DFT results

## Al3P2As (space group Immm)
GFN1-xTB (tight binding) results
minimum optical phonon frequency ω_min at the Γ point (imaginary modes negative): 124.4 cm^-1